- VSbF2 (space group C2/m): r²SCAN+U+rVV10 absolute value of eQV_zz/h at the antimony nucleus 231 MHz, highest nuclear quadrupole resonance frequency of antimony 69.0 MHz, principal EFG component V_zz at the F site -3.88 ×10²¹ V/m², asymmetry parameter of the electric field gradient at F 0.17
- LaMg2SnGe (space group I4mm): r²SCAN absolute value of eQV_zz/h at the magnesium nucleus 0.711 MHz, highest nuclear quadrupole resonance frequency of magnesium 0.211 MHz, principal EFG component V_zz at the Sn site 17.9 ×10²¹ V/m², asymmetry parameter of the electric field gradient at Sn 0.00, principal EFG component V_zz at the Ge site 9.89 ×10²¹ V/m², asymmetry parameter of the electric field gradient at Ge 0.00
- CrCoIr6 (space group P-6m2): r²SCAN absolute value of eQV_zz/h at the cobalt nucleus 1.98 MHz
- LaInAl (space group P-6m2): r²SCAN absolute value of eQV_zz/h at the indium nucleus 37.7 MHz, highest nuclear quadrupole resonance frequency of indium 6.28 MHz, principal EFG component V_zz at the Al site 0.21 ×10²¹ V/m², asymmetry parameter of the electric field gradient at Al 0.00, absolute value of eQV_zz/h at the aluminum nucleus 0.730 MHz, highest nuclear quadrupole resonance frequency of aluminum 0.219 MHz
- BaPd2InGa (space group P4/nmm): r²SCAN absolute value of eQV_zz/h at the indium nucleus 61.9 MHz, highest nuclear quadrupole resonance frequency of indium 10.3 MHz, principal EFG component V_zz at the Ga site 6.39 ×10²¹ V/m², asymmetry parameter of the electric field gradient at Ga 0.00, absolute value of eQV_zz/h at the gallium nucleus 26.4 MHz, highest nuclear quadrupole resonance frequency of gallium 13.2 MHz
- PdInIrO6 (space group P-31c): r²SCAN absolute value of eQV_zz/h at the oxygen nucleus 6.82 MHz, highest nuclear quadrupole resonance frequency of oxygen 2.01 MHz
- Ba2Pd5Ge4 (space group Fmmm): r²SCAN absolute value of eQV_zz/h at the germanium nucleus 23.9 MHz, highest nuclear quadrupole resonance frequency of germanium 3.75 MHz
- KNa3Cu2As2 (space group Pm): r²SCAN absolute value of eQV_zz/h at the copper nucleus 45.6 MHz, highest nuclear quadrupole resonance frequency of copper 23.0 MHz
- MoCrNiIr (space group Pmmm): r²SCAN absolute value of eQV_zz/h at the chromium nucleus 8.71 MHz, highest nuclear quadrupole resonance frequency of chromium 4.42 MHz, principal EFG component V_zz at the Ni site 1.21 ×10²¹ V/m², asymmetry parameter of the electric field gradient at Ni 0.30, absolute value of eQV_zz/h at the nickel nucleus 4.73 MHz, highest nuclear quadrupole resonance frequency of nickel 2.40 MHz
- BaMn2Al9 (space group P6/mmm): r²SCAN absolute value of eQV_zz/h at the manganese nucleus 24.4 MHz, highest nuclear quadrupole resonance frequency of manganese 7.31 MHz
- La2Rh4ZnGa3 (space group P-4m2): r²SCAN absolute value of eQV_zz/h at the zinc nucleus 2.25 MHz, highest nuclear quadrupole resonance frequency of zinc 0.674 MHz
- BaMgBe2(BO3)2F2 (space group P-3c1): r²SCAN absolute value of eQV_zz/h at the magnesium nucleus 4.11 MHz, highest nuclear quadrupole resonance frequency of magnesium 1.23 MHz, principal EFG component V_zz at the Be site 0.33 ×10²¹ V/m², asymmetry parameter of the electric field gradient at Be 0.00, absolute value of eQV_zz/h at the beryllium nucleus 0.427 MHz, highest nuclear quadrupole resonance frequency of beryllium 0.214 MHz